Simulation summary

r2SCAN gives Al$_4$Mn$_5$Ta [P4/mmm] a nearest neighbours (Mn–Al) of 2.65 Å and a nearest neighbours (Ta–Ta) of 2.79 Å.

PBEsol gives Ni$_5$Ir [P-62m] (+0.75% (0001) biaxial strain) (remark: doubtful) a magnetocrystalline anisotropy (positive for an easy axis) of 0.261 meV/atom, a magnetocrystalline anisotropy per volume (positive for an easy axis) of 3.726 MJ/m³ and an orbital moment of the most magnetic element of 0.014 μB.